DFT results

r2SCAN meta-GGA run on Ag2Mo2O7 (space group P-1) finished: unit cell volume = 292.4 Å³, number of atoms in the cell = 22, volume per atom = 13.29 Å³
MS1 run on RuIrNi3Al5 (space group P4mm) finished: unit cell volume = 123.9 Å³, number of formula units Z = 1
PBE+D3(BJ) run on NiAs-type AlAs (space group P63/mmc) finished: volume of the unit cell (Z = 2) = 71.41 Å³
SevenNet-l3i5 (machine-learned potential) run on La2OSe2 (space group Pnma) finished: volume of the unit cell (20 atoms) = 512.8 Å³
r2SCAN meta-GGA run on Sr8IrGa2 (space group C2/m) finished: volume of the conventional unit cell = 795.7 Å³, number of atoms in the cell = 22
rVV10 run on ReMo2S5Te (space group Cm) finished: volume of the conventional unit cell = 354.9 Å³, number of formula units Z = 2
r2SCAN meta-GGA run on NiRhPtGe (space group Fmmm) finished: cell volume V = 429.4 Å³, number of formula units Z = 8
HSE06 hybrid DFT run on Ga2Al2AsSb3 (space group Cm) finished: cell volume = 440.1 Å³, number of formula units Z = 2
DFT (PBEsol) run on IrSi (space group P213) finished: unit cell volume = 105.8 Å³, number of atoms in the cell = 8
r²SCAN+SOC run on Nb3N (space group P-6m2) finished: unit cell volume (Z = 1) = 59.74 Å³, volume per atom = 14.94 Å³
r2SCAN meta-GGA run on KNaNbOF5 (space group Pna21) finished: cell volume = 567.0 Å³, number of formula units Z = 4
r²SCAN+rVV10 run on Rb3TlSb2 (space group Ibam) finished: volume of the conventional unit cell (24 atoms) = 1039 Å³, volume per atom = 43.30 Å³
MS-B86bl run on KTlSe2 (space group I4/mcm) finished: volume of the unit cell = 511.6 Å³, number of formula units Z = 4, volume per atom = 31.97 Å³
r2SCAN meta-GGA run on Li2Nb3Si4 (space group Amm2) finished: volume of the unit cell (Z = 2) = 258.5 Å³
SevenNet-0 (machine-learned potential) run on Al3GaNAs3 (space group Cm) finished: unit cell volume (16 atoms) = 315.7 Å³
PBE+U run on K2Ni2O3 (space group P43212) finished: conventional cell volume = 425.3 Å³, number of formula units Z = 4
DFT-LDA run on TiWN (space group Imma) finished: unit-cell volume = 138.7 Å³, number of atoms in the cell = 12, volume per atom = 11.56 Å³
r2SCAN meta-GGA run on Ba6IrPt (space group R-3) finished: cell volume (hexagonal axes, 24 atoms) = 1172 Å³
r2SCAN meta-GGA run on Co6Ir (space group C2/c) finished: unit cell volume = 316.7 Å³, number of formula units Z = 4
r2SCAN meta-GGA run on Y3Ge3Si2 (space group P-62m) finished: unit cell volume (8 atoms) = 166.8 Å³
r²SCAN+rVV10 run on Hg2O (space group P2/c) finished: volume of the unit cell = 110.8 Å³, number of formula units Z = 2, volume per atom = 18.47 Å³
WC run on Sc4CSe3 (space group Cmmm) finished: unit cell volume = 286.7 Å³, number of atoms in the cell = 16
r2SCAN meta-GGA run on La7Al (space group P-6m2) finished: conventional cell volume = 268.0 Å³, number of atoms in the cell = 8
PET-OMat-S (machine-learned potential) run on NiCuAl3 (space group P3m1) finished: cell volume V = 71.23 Å³, number of atoms in the cell = 5, volume per atom = 14.25 Å³